| Formula | Symmetry | Method | Resistivity times mean free path along worst axis [×10⁻¹⁶ Ω m²] |
|---|---|---|---|
| MgZr₅P₆ | C2/m, No. 12 | r²SCAN | 23.4 |